## LiLa2ReO6 (P21/c)
r²SCAN+rVV10 results
remark: other calculations of this phase find no net moment
net magnetic moment: 2.0 μB per formula unit

## rhombohedral Cl6CoS (R-3, #148)
DFT (r2SCAN) results
magnetic moment: 0.00 μB per formula unit

## tetragonal Al2WZn (I4/mmm, #139)
DFT (r2SCAN) results
net moment: 0.00 μB/formula unit

## orthorhombic Au3Mo (Pmmn, #59)
r²SCAN-L results
remark: another spin order may be lower
net magnetic moment: 1.23 μB per formula unit